DFT results

r2SCAN gives monoclinic KClO3 a volume of the conventional unit cell of 170.1 Å³ and a number of atoms in the cell of 10.

PET-OMAD-S (machine-learned potential) predicts that LaAg (R-3m) has a volume of the conventional unit cell (hexagonal axes) of 160.2 Å³ and a number of formula units Z of 3.